{"formula": "Sr2InAlTe5", "sg": "Cmc21", "xc": "r2SCAN+rVV10", "electrons per atom (filled shells, In 5s)": 1.1, "band centre from the valence band top (filled shells, In 5s) [eV]": -5.59, "electrons per atom (filled shells, In 5p)": 1.7, "electrons per atom (filled shells, Al 3p)": 1.8, "electrons per atom (filled shells, Te 5s)": 1.8, "band centre from the valence band top (filled shells, Te 5s) [eV]": -10.44}
{"formula": "monoclinic C10H10Cl2N2O8", "sg": "P21/c", "xc": "r2SCAN+rVV10", "electrons per atom (filled shells, C 2p)": 2.8, "band centre from the valence band top (filled shells, C 2p) [eV]": -4.72, "electrons per atom (filled shells, H 1s)": 0.6, "band centre from the valence band top (filled shells, H 1s) [eV]": -5.98, "electrons per atom (filled shells, O 2p)": 4.7, "band centre from the valence band top (filled shells, O 2p) [eV]": -2.54}
{"formula": "yaroshevskite (V4Cu9O18Cl2)", "xc": "r2SCAN+U", "electrons per atom (filled shells, Cu 3d)": 9.2, "band centre from the valence band top (filled shells, Cu 3d) [eV]": -3.74, "electrons per atom (filled shells, V 3d)": 2.9, "band centre from the valence band top (filled shells, V 3d) [eV]": -4.07, "electrons per atom (filled shells, O 2p)": 4.9, "band centre from the valence band top (filled shells, O 2p) [eV]": -3.41}
{"formula": "Ti5Sn3", "sg": "P63/mcm", "xc": "r2SCAN meta-GGA", "electrons per atom (filled shells, Ti 3d)": 3.0, "band centre from the Fermi level (filled shells, Ti 3d) [eV]": -1.40, "electrons per atom (filled shells, Sn 5s)": 1.4, "band centre from the Fermi level (filled shells, Sn 5s) [eV]": -8.12, "electrons per atom (filled shells, Sn 5p)": 3.2, "band centre from the Fermi level (filled shells, Sn 5p) [eV]": -3.00}
{"formula": "Co3P2", "sg": "P-4m2", "xc": "r2SCAN meta-GGA", "electrons per atom (filled shells, Co 3d)": 8.0, "band centre from the Fermi level (filled shells, Co 3d) [eV]": -1.78, "electrons per atom (filled shells, P 3p)": 3.6, "band centre from the Fermi level (filled shells, P 3p) [eV]": -4.99}
{"formula": "Nd4Mg3Co2", "sg": "P2/m", "xc": "r2SCAN meta-GGA", "electrons per atom (filled shells, Nd 5d)": 2.6, "band centre from the Fermi level (filled shells, Nd 5d) [eV]": -1.48, "electrons per atom (filled shells, Co 3d)": 7.9, "band centre from the Fermi level (filled shells, Co 3d) [eV]": -1.94}
{"formula": "orthorhombic Zn2Ba4Si21", "sg": "Ama2", "xc": "r2SCAN meta-GGA", "electrons per atom (filled shells, Ba 5p)": 6.0, "band centre from the Fermi level (filled shells, Ba 5p) [eV]": -14.68, "electrons per atom (filled shells, Zn 3d)": 9.9, "band centre from the Fermi level (filled shells, Zn 3d) [eV]": -8.02, "electrons per atom (filled shells, Si 3p)": 3.0, "band centre from the Fermi level (filled shells, Si 3p) [eV]": -4.41}
{"formula": "orthorhombic AuTeO4", "sg": "Cmmm", "xc": "r2SCAN+rVV10", "electrons per atom (filled shells, O 2p)": 4.8, "band centre from the Fermi level (filled shells, O 2p) [eV]": -4.77}
{"formula": "triclinic C16H17NO3S", "sg": "P-1", "xc": "r2SCAN+rVV10", "electrons per atom (filled shells, C 2p)": 2.8, "band centre from the valence band top (filled shells, C 2p) [eV]": -4.94, "electrons per atom (filled shells, H 1s)": 0.7, "band centre from the valence band top (filled shells, H 1s) [eV]": -5.58, "electrons per atom (filled shells, O 2p)": 4.5, "band centre from the valence band top (filled shells, O 2p) [eV]": -4.03}
{"formula": "NH4SbCl6", "sg": "C2/c", "xc": "r2SCAN+rVV10", "electrons per atom (filled shells, N 2p)": 4.2, "band centre from the valence band top (filled shells, N 2p) [eV]": -7.42, "electrons per atom (filled shells, H 1s)": 0.4, "band centre from the valence band top (filled shells, H 1s) [eV]": -7.42, "electrons per atom (filled shells, Sb 5s)": 1.3, "band centre from the valence band top (filled shells, Sb 5s) [eV]": -10.13}
{"formula": "monoclinic In3K2RbBr6", "sg": "C2/m", "xc": "r2SCAN+rVV10", "electrons per atom (filled shells, In 5p)": 0.8, "electrons per atom (filled shells, Br 4p)": 5.6, "band centre from the valence band top (filled shells, Br 4p) [eV]": -2.07}
{"formula": "CdHfO3", "sg": "Pnma", "xc": "r2SCAN meta-GGA", "electrons per atom (filled shells, Cd 4d)": 10, "band centre from the valence band top (filled shells, Cd 4d) [eV]": -6.30, "electrons per atom (filled shells, Hf 5d)": 1.7, "band centre from the valence band top (filled shells, Hf 5d) [eV]": -2.97, "electrons per atom (filled shells, O 2p)": 5.1, "band centre from the valence band top (filled shells, O 2p) [eV]": -1.82}
{"formula": "cubic InZnZr6", "sg": "Pm-3", "xc": "r2SCAN meta-GGA", "electrons per atom (filled shells, Zr 4d)": 3.2, "band centre from the Fermi level (filled shells, Zr 4d) [eV]": -1.40, "electrons per atom (filled shells, Zn 3d)": 9.9, "band centre from the Fermi level (filled shells, Zn 3d) [eV]": -6.93, "electrons per atom (filled shells, In 5s)": 1.1, "band centre from the Fermi level (filled shells, In 5s) [eV]": -6.40}
{"formula": "C2H8AgN2O4Re", "sg": "P-1", "xc": "r2SCAN+rVV10", "electrons per atom (filled shells, Ag 4d)": 9.8, "band centre from the valence band top (filled shells, Ag 4d) [eV]": -2.40, "electrons per atom (filled shells, Re 5d)": 3.9, "band centre from the valence band top (filled shells, Re 5d) [eV]": -5.77, "electrons per atom (filled shells, C 2p)": 2.9, "band centre from the valence band top (filled shells, C 2p) [eV]": -5.50}
{"formula": "monoclinic CoHf3Ge3", "sg": "C2/m", "xc": "r2SCAN meta-GGA", "electrons per atom (filled shells, Hf 5d)": 3.1, "band centre from the Fermi level (filled shells, Hf 5d) [eV]": -2.64, "electrons per atom (filled shells, Co 3d)": 8.0, "band centre from the Fermi level (filled shells, Co 3d) [eV]": -1.87, "electrons per atom (filled shells, Ge 4s)": 1.3, "band centre from the Fermi level (filled shells, Ge 4s) [eV]": -9.59}
{"formula": "BaSrB2O5", "sg": "P21/c", "xc": "r2SCAN meta-GGA", "electrons per atom (filled shells, Ba 5p)": 5.9, "band centre from the valence band top (filled shells, Ba 5p) [eV]": -10.43, "electrons per atom (filled shells, B 2p)": 1.1, "band centre from the valence band top (filled shells, B 2p) [eV]": -4.00, "electrons per atom (filled shells, O 2p)": 5.1, "band centre from the valence band top (filled shells, O 2p) [eV]": -2.27}